First-principles data

1. amorphous Sb36Ge17Te47: r²SCAN with HSE06's shift (remark: a learned potential made the glass) real part of the refractive index at 1550 nm 5.461
2. amorphous In15S85: r²SCAN with HSE06's shift (remark: a learned potential made the glass) real part of the refractive index at 1550 nm 2.229
3. non-crystalline Ge$_{42}$Te$_{31}$As$_{17}$Sb$_{10}$: r²SCAN with HSE06's shift (remark: a learned potential made the glass) real part of the refractive index at 1550 nm 5.020
4. amorphous Ge33S31Te29Se7: r²SCAN with HSE06's shift (remark: a learned potential made the glass) real part of the refractive index at 1550 nm 3.099
5. non-crystalline Te$_{55}$Ge$_{37}$Se$_{8}$: r²SCAN with HSE06's shift (remark: a learned potential made the glass) real part of the refractive index at 1550 nm 4.475
6. non-crystalline Se$_{69}$Sb$_{19}$Ge$_{12}$: r²SCAN with HSE06's shift (remark: a learned potential made the glass) real part of the refractive index at 1550 nm 2.896
7. non-crystalline Se$_{77}$Ge$_{23}$: r²SCAN with HSE06's shift (remark: a learned potential made the glass) real part of the refractive index at 1550 nm 2.490
8. non-crystalline As$_{38}$Se$_{35}$Ge$_{27}$: r²SCAN with HSE06's shift (remark: a learned potential made the glass) real part of the refractive index at 1550 nm 3.244